Computed values

Calculations on a Li_Cd center in CdBiS2Br (space group C2/m) (2c site at fractional coordinates (0, 0, 0.5), growth optimized for forming this defect) with r2SCAN with HSE06 band edges (remark: further charges may be stable) yield a formation energy with Fermi level at valence band top (charge -1) of 1.64 eV.